First-principles data

r2SCAN+rVV10 predicts that monoclinic Zn2Sn2Sb3P (C2, No. 5) (T = 300 K) has a lattice thermal conductivity (a) of 10 W/(m K), a lattice thermal conductivity (b) of 11 W/(m K) and a lattice thermal conductivity (c) of 10 W/(m K).
r2SCAN+rVV10 gives rhombohedral In6Se3S2 (R-3m, No. 166) (T = 300 K) (remark: metallic, and in good metals electrons carry most of the heat; the lattice part leaves out scattering by electrons, so may be too high) a lattice thermal conductivity of 0.67 W/(m K), an isotopically pure lattice thermal conductivity of 0.67 W/(m K), a lattice thermal conductivity in 100 nm grains of 0.63 W/(m K), a lattice thermal diffusivity of 0.42 mm²/s, an isochoric heat capacity of 1.60 MJ/(m³ K) and a heat capacity weighted anharmonic linewidth percent of frequency of 7.1.
r2SCAN+rVV10 gives tetragonal In2SnS (indium tin sulfide) (I-42d, No. 122) (T = 300 K) a lattice thermal conductivity (a) of 4.4 W/(m K), a lattice thermal conductivity (b) of 4.4 W/(m K) and a lattice thermal conductivity (c) of 4.2 W/(m K).
r2SCAN+rVV10 gives monoclinic YSbS3 (P2_1/m, No. 11) (T = 300 K) a lattice thermal conductivity of 3.7 W/(m K), an isotopically pure lattice thermal conductivity of 3.7 W/(m K), a lattice thermal conductivity in 100 nm grains of 2.5 W/(m K), a lattice thermal diffusivity of 2.2 mm²/s, an isochoric heat capacity of 1.67 MJ/(m³ K) and a heat capacity weighted anharmonic linewidth percent of frequency of 1.9.
DFT-r2SCAN predicts that orthorhombic AgBi2RuO8 (silver bismuth ruthenium oxide) (Cmmm, No. 65) (T = 300 K) (remark: metallic, and in good metals electrons carry most of the heat; the lattice part leaves out scattering by electrons, so may be too high) has a lattice thermal conductivity of 7.7 W/(m K), an isotopically pure lattice thermal conductivity of 7.8 W/(m K), a lattice thermal conductivity in 100 nm grains of 5.4 W/(m K), a lattice thermal diffusivity of 3.0 mm²/s, an isochoric heat capacity of 2.61 MJ/(m³ K) and a heat capacity weighted anharmonic linewidth percent of frequency of 2.6.
DFT-r2SCAN gives trigonal PbB2O3F2 (P31m, No. 157) (T = 600 K) a lattice thermal conductivity of 4.5 W/(m K), an isotopically pure lattice thermal conductivity of 4.6 W/(m K), a lattice thermal conductivity in 100 nm grains of 3.5 W/(m K), a lattice thermal diffusivity of 1.3 mm²/s, an isochoric heat capacity of 3.35 MJ/(m³ K) and a heat capacity weighted anharmonic linewidth percent of frequency of 2.6.
DFT-r2SCAN predicts that rhombohedral Ba3YIrO6 (barium yttrium iridium oxide) (R-3c, No. 167) (T = 300 K) has a lattice thermal conductivity (a) of 4.6 W/(m K), a lattice thermal conductivity (b) of 4.6 W/(m K) and a lattice thermal conductivity (c) of 8.5 W/(m K).
DFT-r2SCAN gives C49 TiSi2 (Cmcm) (at 600 K) (remark: metallic, and in good metals electrons carry most of the heat; by r2SCAN, their part is 43 W/(m K) at 300 K; the lattice part leaves out scattering by electrons, so may be too high) a lattice thermal conductivity (a) of 21 W/(m K), a lattice thermal conductivity (b) of 8.8 W/(m K) and a lattice thermal conductivity (c) of 24 W/(m K).
DFT-r2SCAN predicts that hexagonal Zn2InGaO5 (zinc indium gallium oxide) (P6_3/mmc, No. 194) (T = 300 K) has a lattice thermal conductivity (a) of 27 W/(m K), a lattice thermal conductivity (b) of 27 W/(m K) and a lattice thermal conductivity (c) of 15 W/(m K).
DFT-r2SCAN predicts that monoclinic Gd3BiO3 (gadolinium bismuth oxide) (C2/m, No. 12) (T = 300 K) has a lattice thermal conductivity of 2.5 W/(m K), an isotopically pure lattice thermal conductivity of 2.5 W/(m K), a lattice thermal conductivity in 100 nm grains of 1.8 W/(m K), a lattice thermal diffusivity of 1.3 mm²/s, an isochoric heat capacity of 1.87 MJ/(m³ K) and a heat capacity weighted anharmonic linewidth percent of frequency of 3.1.
DFT-r2SCAN gives SrAl4O7 (Pmn21) (at 300 K) a lattice thermal conductivity of 2.0 W/(m K), an isotopically pure lattice thermal conductivity of 2.0 W/(m K), a lattice thermal conductivity in 100 nm grains of 1.9 W/(m K), a lattice thermal diffusivity of 0.94 mm²/s, an isochoric heat capacity of 2.09 MJ/(m³ K) and a heat capacity weighted anharmonic linewidth percent of frequency of 4.6.
DFT-r2SCAN gives Pr3WO6Cl3 (P63/m) (at 300 K) a lattice thermal conductivity (a) of 2.3 W/(m K), a lattice thermal conductivity (b) of 2.3 W/(m K) and a lattice thermal conductivity (c) of 5.1 W/(m K).
DFT-r2SCAN predicts that hexagonal Ce3MnGaS7 (cerium manganese gallium sulfide) (P6_3, No. 173) (T = 600 K) has a lattice thermal conductivity of 1.0 W/(m K), an isotopically pure lattice thermal conductivity of 1.0 W/(m K), a lattice thermal conductivity in 100 nm grains of 0.84 W/(m K), a lattice thermal diffusivity of 0.56 mm²/s, an isochoric heat capacity of 1.80 MJ/(m³ K) and a heat capacity weighted anharmonic linewidth percent of frequency of 6.0.
r2SCAN+rVV10 gives Ba2GdInSe5 (Cmc21) (at 300 K) a lattice thermal conductivity (a) of 3.0 W/(m K), a lattice thermal conductivity (b) of 0.95 W/(m K) and a lattice thermal conductivity (c) of 1.3 W/(m K).
r2SCAN+rVV10 predicts that NiAs-type ScTe (T = 600 K) (remark: metallic, and in good metals electrons carry most of the heat; by r2SCAN, their part is 17 W/(m K) at 300 K; the lattice part leaves out scattering by electrons, so may be too high) has a lattice thermal conductivity (a) of 3.9 W/(m K), a lattice thermal conductivity (b) of 3.9 W/(m K) and a lattice thermal conductivity (c) of 7.2 W/(m K).
DFT-r2SCAN gives orthorhombic Mg2PdO4 (magnesium palladium oxide) (Cmmm, No. 65) (T = 300 K) a lattice thermal conductivity (a) of 15 W/(m K), a lattice thermal conductivity (b) of 13 W/(m K) and a lattice thermal conductivity (c) of 48 W/(m K).
r2SCAN+rVV10 gives rhombohedral RhGeTe3 (R-3, No. 148) (T = 600 K) a lattice thermal conductivity (a) of 7.9 W/(m K), a lattice thermal conductivity (b) of 7.9 W/(m K) and a lattice thermal conductivity (c) of 0.80 W/(m K).
DFT-r2SCAN gives tetragonal InAsO4 (I4_1/amd, No. 141) (T = 600 K) a lattice thermal conductivity of 3.2 W/(m K), an isotopically pure lattice thermal conductivity of 3.2 W/(m K), a lattice thermal conductivity in 100 nm grains of 2.8 W/(m K), a lattice thermal diffusivity of 1.0 mm²/s, an isochoric heat capacity of 3.11 MJ/(m³ K) and a heat capacity weighted anharmonic linewidth percent of frequency of 5.4.
DFT-r2SCAN predicts that Dy3GaO6 (Cmc21) (at 600 K) has a lattice thermal conductivity of 3.0 W/(m K), an isotopically pure lattice thermal conductivity of 3.0 W/(m K), a lattice thermal conductivity in 100 nm grains of 2.3 W/(m K), a lattice thermal diffusivity of 1.0 mm²/s, an isochoric heat capacity of 2.94 MJ/(m³ K) and a heat capacity weighted anharmonic linewidth percent of frequency of 4.0.
r2SCAN+U predicts that orthorhombic CuCoPdO4 (copper cobalt palladium oxide) (Imma, No. 74) (T = 600 K) has a lattice thermal conductivity (a) of 8.2 W/(m K), a lattice thermal conductivity (b) of 8.9 W/(m K) and a lattice thermal conductivity (c) of 8.5 W/(m K).
DFT-r2SCAN gives monoclinic CuBeGaSe3 (copper beryllium gallium selenide) (Cm, No. 8) (T = 300 K) a lattice thermal conductivity (a) of 10 W/(m K), a lattice thermal conductivity (b) of 12 W/(m K) and a lattice thermal conductivity (c) of 9.3 W/(m K).
DFT-r2SCAN gives hexagonal Ca5V3O13 (calcium vanadium oxide) (P6_3/m, No. 176) (T = 300 K) a lattice thermal conductivity (a) of 1.3 W/(m K), a lattice thermal conductivity (b) of 1.3 W/(m K) and a lattice thermal conductivity (c) of 1.6 W/(m K).
r2SCAN+rVV10 gives rhombohedral CsLaS2 (cesium lanthanum sulfide) (R-3m, No. 166) (T = 300 K) a lattice thermal conductivity of 3.2 W/(m K), an isotopically pure lattice thermal conductivity of 3.2 W/(m K), a lattice thermal conductivity in 100 nm grains of 2.3 W/(m K), a lattice thermal diffusivity of 2.6 mm²/s, an isochoric heat capacity of 1.23 MJ/(m³ K) and a heat capacity weighted anharmonic linewidth percent of frequency of 1.7.
r2SCAN+U predicts that Bi3CoO7 (Ama2) (at 600 K) has a lattice thermal conductivity of 1.4 W/(m K), an isotopically pure lattice thermal conductivity of 1.4 W/(m K), a lattice thermal conductivity in 100 nm grains of 1.3 W/(m K), a lattice thermal diffusivity of 0.46 mm²/s, an isochoric heat capacity of 2.97 MJ/(m³ K) and a heat capacity weighted anharmonic linewidth percent of frequency of 7.6.